Computed values

According to r²SCAN+rVV10, CaSn4Se5 in Immm has a me* (DOS) of 0.36 m₀, an electron effective density of states (Nc) at room temperature of 5.4e+18 cm⁻³, an energy difference between the first and second conduction bands of 0.33 eV, an effective mass of holes of 0.11 m₀, a hole DOS effective mass of 0.18 m₀ and a Nv at room temperature of 2e+18 cm⁻³.

At the r2SCAN meta-GGA level, CsCaHF2 in P4/mmm shows a me* (DOS) of 1.4 m₀, an electron effective density of states (Nc) at room temperature of 4.2e+19 cm⁻³, an energy difference between the first and second conduction bands of 0.12 eV, an effective mass of holes of 0.97 m₀, a hole DOS effective mass of 1.6 m₀ and a Nv at room temperature of 4.9e+19 cm⁻³.

At the r2SCAN meta-GGA level, ordered Sr0.5Ca0.5ZrO3 in Cmmm shows a me* (DOS) of 1.0 m₀, an electron effective density of states (Nc) at room temperature of 2.5e+19 cm⁻³, an energy difference between the first and second conduction bands of 0.00 eV, an effective mass of holes of 1.6 m₀, a hole DOS effective mass of 2.4 m₀ and a Nv at room temperature of 9.3e+19 cm⁻³.

At the r2SCAN meta-GGA level, Ra3Si6O9N4 in P3 shows a me* (DOS) of 0.38 m₀, an electron effective density of states (Nc) at room temperature of 5.9e+18 cm⁻³, an energy difference between the first and second conduction bands of 1.51 eV, an effective mass of holes of 6.3 m₀, a hole DOS effective mass of 11 m₀ and a Nv at room temperature of 9.2e+20 cm⁻³.

At the r²SCAN+rVV10 level, CsRbEu2Bi2 in P4mm shows a me* (DOS) of 0.51 m₀, an electron effective density of states (Nc) at room temperature of 9.1e+18 cm⁻³, an energy distance to the next-lowest conduction band with the same spin orientation of 0.10 eV, an opposite-spin CB edge relative to the overall CB minimum of 0.00 eV, an effective mass of holes of 49 m₀ and a hole DOS effective mass of 36 m₀.

According to r2SCAN meta-GGA, Sr2Pb in Pnma has a me* (DOS) of 0.094 m₀, an electron effective density of states (Nc) at room temperature of 7.2e+17 cm⁻³, an energy difference between the first and second conduction bands of 0.02 eV, an effective mass of holes of 0.29 m₀, a hole DOS effective mass of 0.68 m₀ and a Nv at room temperature of 1.4e+19 cm⁻³.

According to r²SCAN+rVV10, C14H16N6NiO4S2 in P-1 has a me* (DOS) of 6.2 m₀, an electron effective density of states (Nc) at room temperature of 3.9e+20 cm⁻³, an energy distance to the next-lowest conduction band with the same spin orientation of 0.00 eV, an opposite-spin CB edge relative to the overall CB minimum of 0.00 eV, an effective mass of holes of 27 m₀ and a hole DOS effective mass of 9.2 m₀.

At the r²SCAN+U level, K5Ti2F12 in P1 shows a me* (DOS) of 36 m₀, an electron effective density of states (Nc) at room temperature of 5.4e+21 cm⁻³, an energy distance to the next-lowest conduction band with the same spin orientation of 0.01 eV, an opposite-spin CB edge relative to the overall CB minimum of 0.01 eV, a hole DOS effective mass of 19 m₀ and a Nv at room temperature of 2.1e+21 cm⁻³.

At the r2SCAN meta-GGA level, Sc2CrNpO8 in Cmmm shows a me* (DOS) of 10 m₀, an electron effective density of states (Nc) at room temperature of 8.1e+20 cm⁻³, an energy distance to the next-lowest conduction band with the same spin orientation of 0.73 eV, an effective mass of holes of 14 m₀, a hole DOS effective mass of 10 m₀ and a Nv at room temperature of 8.4e+20 cm⁻³.

At the r²SCAN+rVV10 level, RbMg2In2Cl7 in C2/m shows a me* (DOS) of 2.6 m₀, an electron effective density of states (Nc) at room temperature of 1.1e+20 cm⁻³, an energy difference between the first and second conduction bands of 0.07 eV, an effective mass of holes of 1.8 m₀, a hole DOS effective mass of 3.9 m₀ and a Nv at room temperature of 1.9e+20 cm⁻³.

According to r2SCAN meta-GGA, low-temperature monoclinic barium bismuthate in P21/c has a me* (DOS) of 0.34 m₀, an electron effective density of states (Nc) at room temperature of 5e+18 cm⁻³, an energy difference between the first and second conduction bands of 0.00 eV, an effective mass of holes of 0.68 m₀, a hole DOS effective mass of 3.0 m₀ and a Nv at room temperature of 1.3e+20 cm⁻³.

At the r²SCAN+U+rVV10 level, RbCaMnBr5 in C2/c shows a me* (DOS) of 0.97 m₀, an electron effective density of states (Nc) at room temperature of 2.4e+19 cm⁻³, an energy distance to the next-lowest conduction band with the same spin orientation of 0.03 eV, an effective mass of holes of 4.0 m₀, a hole DOS effective mass of 3.6 m₀ and a Nv at room temperature of 1.7e+20 cm⁻³.